Within HSE06, the (001) facet of Sn5Zn2Hg3Cu10S20 (C2) (terminated by Hg over S, Cu, S, Sn and S, from the bulk band edges) is found to have a surface electron affinity (EA) of 4.99 eV.
The (114) facet of ordered MgTe0.75Se0.25 (P-4m2) (terminated by Mg4Te3Se over Mg4Te3Se, from the bulk band edges) was studied in r2SCAN+rVV10, where its surface electron affinity (EA) equals 3.36 eV.
Within HSE06, the (110) facet of oxide argyrodite Li6O5PBr (terminated by 2 Li over O, from the bulk band edges) is found to have a surface electron affinity (EA) of -0.17 eV.
The (10-10) facet of SnPbSSe (R-3m) (thickness t = 6.0 Å) was studied in rSCAN, where its surface electron affinity (EA) equals 4.13 eV.